Simulation summary

phonons alone in r2SCAN, at 300 K predicts that trigonal Ti$_{3}$CN$_{2}$ [No. 164] has a mean free path of electrons at 300 K in r2SCAN of 4.9 nm.